Simulation summary

crystal & symmetry & case & functional & remark & calculated E_gap [eV] \\
\hline
AcO(NO3) & Pmmn & - & HSE06 & - & 4.0 \\
Gd0.25Ho0.75TaO4 & P2/c, monoclinic & random-alloy phase & HSE06 & 4f levels left out & 5.7 \\
P2Se6TlY & P21, monoclinic & - & HSE06 & - & 2.1 \\
W3Mo5 & P-4m2 & on the lattice of Ta3Mo5 & HISS & - & 0.0 \\
Cd2Hg4S3Se3 & Cm & - & SOGGA11-X & - & 2.1 \\
As2MnRa2 & Ibam, orthorhombic & - & HSE06 & - & 1.3 \\
SrNi4O8 & R-3m & - & r2SCAN+U+rVV10 & - & 0.5 \\
Ag2Br6RhTl & R-3, rhombohedral & - & HSE06 & - & 2.2 \\